First-principles data

Calculations on AuPbSb (F-43m) with r2SCAN yield a density ρ of 10.60 g/cc, a mean nearest-neighbor separation of 2.991 Å, a lattice parameter a of 6.908 Å and an average of the 4 shortest interatomic distances from the Pb site of 2.991 Å.
Calculations on CoO (P6_3/mmc) with r2SCAN+U yield a density ρ of 6.40 g/cc and a ΔE vs. competing phases of 106 meV per atom. In the lab, CoO (halite, Fm-3m) shows a density of 6.45 g/cm³ (calculated from molar volume).
With r2SCAN, we obtain for Co6ScGe6 (P6/mmm) a density ρ of 8.32 g/cc, a ΔE vs. competing phases of 35 meV per atom, a cohesive energy Ec of 4.49 eV/atom and a DOS at the Fermi level of 0.36 per eV per atom.
With r2SCAN+rVV10, we obtain for amorphous Si–Ca–O–N (29.8 at.% Si, 6.1 at.% Ca, 60.9 at.% O and 3.2 at.% N) (remark: a learned potential made the glass) a density ρ of 2.48 g/cc.
Calculations on PbZnCe (P6_3/mmc) with PBEsol yield a density ρ of 9.572 g/cc, a mean nearest-neighbor separation of 2.954 Å, a lattice parameter a of 4.814 Å, a c-axis length of 7.134 Å and an average of the 3 shortest interatomic distances from the Pb site of 2.779 Å.
With r2SCAN+rVV10, we obtain for RuNbB (Pmma) a density ρ of 9.38 g/cc, a ΔE vs. competing phases of 9 meV per atom, a cohesive energy Ec of 7.22 eV/atom and a DOS at the Fermi level of 0.52 per eV per atom.
With r2SCAN, we obtain for IrCo5 (P-62m) a density ρ of 11.81 g/cc, a cohesive energy Ec of 5.11 eV/atom and a DOS at the Fermi level of 0.74 per eV per atom.
Calculations on Pd5Co (Cmmm) with r2SCAN yield a density ρ of 11.3 g/cc.